DFT results

When Mg2InHf3Ir6 (space group Immm) is calculated with DFT-PBEsol, the cell volume V is 386.8 Å³ and the number of atoms in the cell is 24.